When amorphous Si85Mg15 oxynitride with 50% N is calculated with r2SCAN+rVV10 (remark: a learned potential made the glass), the average Born dynamical charge of magnesium is 2.11 e, the average Born dynamical charge of nitrogen is -2.21 e, the average Born dynamical charge of oxygen is -1.88 e and the average Born dynamical charge of silicon is 3.19 e. When rhombohedral GaMn (space group R-3m) (evaluated at temperature T = 300 K) is calculated with r²SCAN, the frequency below which phonons contribute 50% of κL in 100 nm grains is 52 1/cm and the frequency below which phonons contribute 90% of κL in 100 nm grains is 168 1/cm. We ran r2SCAN+rVV10 on C15H14N2 (space group Fdd2) and found that its E_above_hull is 178 meV/atom, its E_coh is 5.09 eV/atom and its mass density is 1.35 g cm⁻³. We ran r²SCAN on La5ScRh2Zn4 (space group I4mm) and found that its mass density is 6.947 g cm⁻³, its average nearest-neighbour interatomic distance is 3.068 Å, its lattice parameter along the a axis is 5.125 Å, its unit cell dimension c is 21.97 Å, its average bond length from Sc to its 8 closest atoms is 3.017 Å and its average bond length from La to its 8 closest atoms is 3.179 Å. When tetragonal PtCoLa2C (space group P4/mmm) (lattice fixed to that of La2CoAuC) is calculated with r²SCAN, the average nearest-neighbour interatomic distance is 2.448 Å and the Pt-site bond length averaged over the 22 nearest neighbours is 3.729 Å. We ran HSE06 with spin–orbit coupling on electrons in Zn2Sn2Sb3As (space group C2) and found that its (PF/τ)_max (300 K) is 5.2 ×10¹⁰ W/(m K² s), its (PF/τ)_max (600 K) is 21 ×10¹⁰ W/(m K² s) and its (PF/τ)_max (900 K) is 46 ×10¹⁰ W/(m K² s). We ran PET-OMat-S (machine-learned potential) on rhombohedral Zr3N2 (space group R-3m) (lattice fixed to that of Ti3N2) and found that its lowest ω_opt(Γ) (< 0 if imaginary) is 154.3 1/cm. When Cu(OH)F (space group P21/c) is calculated with r2SCAN+rVV10, the stiffness matrix element C11 is 124 GPa, the stiffness matrix element C12 is 56.7 GPa, the stiffness matrix element C13 is 75.5 GPa, the stiffness matrix element C22 is 111 GPa, the stiffness matrix element C23 is 63.3 GPa and the stiffness matrix element C33 is 126 GPa. When hexagonal BiAu (space group P6_3/mmc) is calculated with r2SCAN+rVV10, the bulk resistivity times mean free path along the axis where the product is largest is 10.1 ×10⁻¹⁶ Ω m². When Fm-3m Rb2S(111) on R-3m YOF(0001) is calculated with r2SCAN+rVV10 with HSE06 band edges, the ΔEv (Rb2S relative to YOF) is 3.31 eV and the ΔEc (Rb2S relative to YOF) is -0.39 eV. When trigonal HoGdCs2Se4 (space group P-3m1) is calculated with r2SCAN+rVV10, the energy separation to the next valence band of the same spin is 0.00 eV. We ran r2SCAN+U on NiCr(PO4)2 (space group P1) and found that its Js is 0.22 T. We ran r2SCAN+rVV10 on triclinic C16H20Gd2O20S2 (space group P-1) and found that its local magnetic moment on Gd is 6.89 Bohr magnetons. We ran HSE on monoclinic MgCs2SiS4 (space group C2/c) and found that its formation energy is -1.30 eV/atom. We ran GGA-PBEsol on tetragonal InSc2ZnN (space group P4/mmm) (lattice fixed to that of MgSc2InN) and found that its average nearest-neighbour interatomic distance is 2.368 Å and its Zn-site bond length averaged over the 2 nearest neighbours is 2.168 Å. When monoclinic VTe2 (space group C2/m) is calculated with r2SCAN+rVV10, the V–Te nearest-neighbor distance is 2.67 Å. When trigonal Cs3Sb2Br9 (space group P-3m1) is calculated with r2SCAN0, the formation energy is -1.38 eV/atom. We ran r²SCAN on K2PdC2 (space group P-3m1) and found that its magnetic moment per atom is 0.00 μB/atom. We ran r2SCAN+rVV10 with HSE06 band edges on MoSe2(0001) with a CsBr(110) overlayer and found that its ΔEv (CsBr relative to MoSe2) is -0.96 eV and its ΔEc (CsBr relative to MoSe2) is 3.21 eV. When monoclinic ScNiCaO4 (space group Pc) is calculated with r2SCAN+U, the magnetic moment per atom is 0.14 μB/atom. When Os substituting for Fe in FePd5Au2 (space group I4/mmm) (1 in 4) is calculated with r²SCAN, the lattice parameter along the a axis is 5.640 Å, the unit cell dimension c is 7.718 Å, the avg. dopant–NN distance (12 neighbors) is 2.799 Å and the relative change in mean atomic volume is 0.196 %. When AgAuZnSiTe4 (space group I-4) is calculated with r²SCAN, the highest zone-center phonon frequency of the computed cell is 335.2 1/cm and the mixing enthalpy with respect to I-42m Au2ZnSiTe4 and I-42m Ag2ZnSiTe4 is 1.515 meV/atom. We ran r2SCAN+U on triclinic CrSO4F (space group P-1) (evaluated at temperature T = 600 K) and found that its third-order anharmonic force in classically sampled thermal configurations as a percent of the harmonic force is 19, its four-phonon scattering as a percentage of all scattering of heat-carrying phonons is 35 and its coherence contribution to lattice thermal conductivity in percent is 20. We ran r²SCAN on a (11-20) slab of hexagonal ordered YTe0.5S0.5 (space group P6_3/mmc) (6.0 Å thick layer) and found that its surface energy σ is 0.94 J/m^2.